First-principles data

crystal, space group, theory, result
CaInNpCl6, P-31c, r2SCAN+rVV10, volume of the conventional unit cell 572.6 Å³; number of formula units Z 2
Sn2GeC, Pmm2, PBE+D3(BJ), volume of the conventional unit cell 85.68 Å³; number of atoms in the cell 4
LaAg2Si2, I4/mmm, SCAN+rVV10, unit cell volume 193.2 Å³; number of atoms in the cell 10
Ag3AuSn2, P-3m1, PET-OMat-S (machine-learned potential), volume of the unit cell (6 atoms) 123.8 Å³
LaNbO4, I41/a, SevenNet-l3i5 (machine-learned potential), cell volume V 348.6 Å³; number of atoms in the cell 24; volume per atom 14.52 Å³
clinopyroxene MgFeSi2O6, C2/c, r2SCAN+U, unit cell volume 414.8 Å³; number of formula units Z 4
ScHgH, P4/nmm, PBEsol, unit cell volume 87.54 Å³; number of atoms in the cell 6
YMoC2, P63/mmc, SG4, unit cell volume (Z = 2) 97.34 Å³
LuZrN2, P4/mmm, PBEsol, volume of the conventional unit cell 49.19 Å³; number of formula units Z 1
CaAu6Al3, P1, r²SCAN, conventional cell volume (10 atoms) 192.2 Å³
Pd8TeS, P-4, TM, unit cell volume (10 atoms) 156.2 Å³
Rb2PdCdHgCl8, Cm, WC, unit cell volume 687.8 Å³; number of atoms in the cell 26
WMoS3Se, P3m1, r2SCAN+D3(BJ)-ATM, volume of the conventional unit cell 112.7 Å³; number of atoms in the cell 6
Cu2O, Pn-3m, r2SCAN+rVV10, conventional cell volume (Z = 2) 75.66 Å³; volume per atom 12.61 Å³
VMnAs, P4/nmm, PBEsol, cell volume V (6 atoms) 80.79 Å³
AgTaO3, P4/mbm, r²SCAN, volume of the unit cell 121.9 Å³; number of atoms in the cell 10
Li4SnTe4, Aea2, HSEsol, unit cell volume (72 atoms) 2106 Å³
ScTaN2, P63/mmc, r²SCAN, volume of the unit cell (Z = 2) 85.68 Å³; volume per atom 10.71 Å³
NaPu3S4, Cmmm, r²SCAN, cell volume 371.2 Å³; number of formula units Z 2
GaBNSb, Pmc21, LDA, unit cell volume (Z = 2) 125.7 Å³
Cs40Na10CrAg9Bi20, P-1, r²SCAN, unit cell volume (Z = 1) 3808 Å³; volume per atom 47.60 Å³
CaCuO2, P21/m, r2SCAN+D3(BJ), cell volume 97.49 Å³; number of formula units Z 2; volume per atom 12.19 Å³
Li2TeF6, P-31m, r²SCAN, unit-cell volume (9 atoms) 102.6 Å³; volume per atom 11.40 Å³
MgSb2F12, P-1, r2SCAN+rVV10, cell volume V 190.3 Å³; number of atoms in the cell 15; volume per atom 12.69 Å³
NbWIr6, P-6m2, PBEsol, unit-cell volume 115.8 Å³; number of atoms in the cell 8
ilmenite NaBiO3, -, PBE, "unit cell volume (hexagonal axes, Z = 6) 453.8 Å³; volume per atom 15.13 Å³"
Cd4SSe3, I-42m, PBEsol, volume of the unit cell 435.6 Å³; number of formula units Z 2
NaSbTe2, R-3m, HSE06+D3, volume of the unit cell (hexagonal axes) 349.8 Å³; number of formula units Z 3
PbSnO3, Amm2, MACE-MPA-0 (machine-learned potential), unit cell volume (Z = 2) 143.4 Å³
CsNaGe2, P21/c, r²SCAN, cell volume 1035 Å³; number of atoms in the cell 32
Mg4RhPd2Ag, R-3m, r²SCAN, "unit cell volume (hexagonal axes, 24 atoms) 381.4 Å³"
PaH, Fm-3m, PBEsol, unit-cell volume 113.5 Å³; number of atoms in the cell 8